Simulation summary

formula; space group; system; method; remark; result
glassy SiN (atomic ratio Si:N = 88:12, 2.424 g/cc); -; -; r²SCAN+rVV10; a learned potential made the glass; "vibrational entropy S_vib at 300 K 2.25 k_B per atom; zero-point vibrational energy 67.3 meV atom⁻¹"
Y2ScP3; I4/mmm; -; r²SCAN; -; "E_above_hull 38 meV atom⁻¹; E_coh per atom 5.51 eV/atom; DOS at the Fermi level 0.08 per eV per atom; bare linear specific-heat coefficient γb 1.20 mJ/(mol K²); volumetric mass density 4.03 g/cc"
IrRu₃; Pmm2; -; r²SCAN; -; "E_above_hull 12 meV atom⁻¹; E_coh per atom 6.55 eV/atom; DOS at the Fermi level 0.78 per eV per atom; bare linear specific-heat coefficient γb 7.32 mJ/(mol K²); volumetric mass density 15.06 g/cc; formation enthalpy with spin-orbit coupling -0.049 eV/atom"
Ca₃PdSi₃; Cmcm; -; r²SCAN; -; "E_above_hull 43 meV atom⁻¹; E_coh per atom 4.14 eV/atom; DOS at the Fermi level 0.29 per eV per atom; bare linear specific-heat coefficient γb 4.83 mJ/(mol K²); volumetric mass density 3.44 g/cc"
GaPd₂Sc₃; P4/mmm; -; r²SCAN; -; "E_above_hull 4 meV atom⁻¹; E_coh per atom 4.68 eV/atom; DOS at the Fermi level 0.63 per eV per atom; bare linear specific-heat coefficient γb 8.94 mJ/(mol K²); volumetric mass density 6.36 g/cc"
AgCCo₃; Pm3̄m; -; PBEsol+DMFT; -; electronic specific heat coefficient 102.15 mJ/(mol K²)
Nb₅Si₃; I4/mcm; at 4 GPa; PBEsol+DMFT; -; electronic specific heat coefficient 7.952 mJ/(mol K²)
C4H9NaO7; P-1; -; r²SCAN+rVV10; -; "phonon contribution to the entropy (T = 50 K) 27 J/(mol K); phonon contribution to the entropy (T = 100 K) 84 J/(mol K); phonon contribution to the entropy (T = 200 K) 189 J/(mol K); phonon contribution to the entropy (T = 298 K) 275 J/(mol K); phonon contribution to the entropy (T = 600 K) 485 J/(mol K); phonon contribution to the entropy (T = 1000 K) 680 J/(mol K)"
HfSiTi; P6̄2m; -; PBEsol+DMFT; -; electronic specific heat coefficient 3.582 mJ/(mol K²)
Ni5Al; P-62m; (10-10) surface, 3.7 Å film; PBEsol+DMFT; -; electronic specific heat coefficient 142.86 mJ/(mol K²)
P₂SiTe₃Y₆; C2/m; -; r²SCAN+rVV10; -; "E_above_hull 7 meV atom⁻¹; E_coh per atom 5.45 eV/atom; DOS at the Fermi level 0.33 per eV per atom; bare linear specific-heat coefficient γb 9.2 mJ/(mol K²); volumetric mass density 5.32 g/cc; formation enthalpy with spin-orbit coupling -1.656 eV/atom"
ordered Hf₀.₅Ti₀.₅Rh; P4/mmm; -; r²SCAN; -; "E_above_hull 82 meV atom⁻¹; E_coh per atom 6.29 eV/atom; DOS at the Fermi level 1.15 per eV per atom; bare linear specific-heat coefficient γb 5.42 mJ/(mol K²); volumetric mass density 11.22 g/cc; formation enthalpy with spin-orbit coupling -0.814 eV/atom"